DFT results

Crystal & Space group & Case & Method & Remark & Result \\
\hline
Sc$_{5}$Sn$_{3}$ & #193 & - & PBE0 & - & net magnetic moment μ 0.00 μ_B/atom \\
tetragonal zirconia(001) covered by tetragonal Ca$_{2}$ZnN$_{2}$(001) & - & - & r2SCAN+rVV10 & - & work of separation 1.20 J/m²; closest atomic contact across the interface 2.28 Å; interface dipole -1.48 eV \\
La$_{2}$Fe$_{2}$O$_{5}$S$_{2}$ & #12 & - & r2SCAN with spin–orbit coupling & - & anisotropy constant K 0.0097 MJ/m³; magnetic anisotropy energy (MAE) 0.0057 meV per magnetic atom \\
NaEuPd$_{4}$ & #216 & - & r²SCAN & - & plasma energy 3.19 eV; root mean square (RMS) electron velocity on the Fermi surface 2.59 ×10⁵ m/s; product of resistivity and mean free path 18.0 ×10⁻¹⁶ Ω m²; degree of spin polarization of the current -21 % \\
orthorhombic zinc tantalate & - & - & a search for hops corrected in HSE06 (with a learned potential, which alone relaxed some or all structures) & - & HSE06 migration energy for vacancy-mediated O diffusion along the most favorable pathway 1.47 eV \\
CaMgPt$_{2}$Si$_{2}$ & #164 & (10$\bar{1}$1) slab, terminated by Mg over Pt and, on the other side, terminated by Pt over Si & r²SCAN & - & mean E$_{surf}$ 1.21 J/m²; mean surface stress (f$_{xx}$ + f$_{yy}$)/2 (tension positive) 0.7 N/m \\
a-Ga$_{26.4}$Si$_{11.3}$O$_{62.3}$ & - & - & r2SCAN+rVV10 & a learned potential made the glass; this method failed its lab check; its conductivities tend to be low & diffuson thermal conductivity (Allen-Feldman) at 300 K 0.709 W m-1 K-1; thermal diffusivity D at T = 300 K 0.318 mm²/s \\
Pt2GaSn & P-6m2 & - & r²SCAN & - & unscreened Drude plasma energy 7.66 eV; smallest principal value of unscreened ħω_p 5.93 eV; energy of the lowest plasmon mode 14.95 eV; −Re(ε)/Im(ε) at a wavelength of 633 nm 0.85; fraction of incident sunlight absorbed by an opaque specimen 33 % \\
cubic lanthanum aluminate (100) covered by tetragonal tungsten trioxide (001) & - & - & r2SCAN+rVV10 & - & work of separation 1.38 J/m²; closest atomic contact across the interface 1.83 Å; interface dipole 1.75 eV \\
CrFe$_{2}$AlC & #123 & - & r²SCAN & - & distance between the nearest iron and carbon atoms 1.90 Å; distance between the nearest chromium and carbon atoms 1.93 Å; distance between the nearest chromium and aluminum atoms 2.69 Å \\
Ba$_{2}$AgZn$_{2}$ & #38 & - & r²SCAN & - & 400–700 nm absorption cross section per volume of a sphere in water in the small-particle limit 33 μm²/μm³; 700–1350 nm absorption cross section per volume of a sphere in water in the small-particle limit 6.3 μm²/μm³ \\
FeAg & #123 & (100) slab & r²SCAN & - & vacuum work function 4.11 eV \\
rhombohedral nickel titanate (0001) covered by hexagonal tungsten carbide (11$\bar{2}$0) & - & - & r2SCAN+rVV10 & this method failed a lab check: work of separation & work of separation 2.66 J/m² \\
ThTi$_{2}$O$_{6}$ (thorium titanate) & #15 & - & r²SCAN & - & average frequency weighted by the Th partial VDOS 109 cm⁻¹; average frequency weighted by the Ti partial VDOS 313 cm⁻¹; average frequency weighted by the O partial VDOS 424 cm⁻¹ \\
monoclinic vanadium(IV) telluride & #12 & - & r2SCAN+rVV10 & - & log-log slope of magnetic moment versus volume 0.66; K 33.0 GPa \\
TbPdAs & #62 & gap: HSE06, wavelength: 193, period: 100, width: 30, height: 150 & Meep, on r2SCAN & - & wire-grid polarizer extinction ratio at 193 nm 26.4 dB; optical transmission through the wire-grid polarizer (WGP) at 193 nm 28 % \\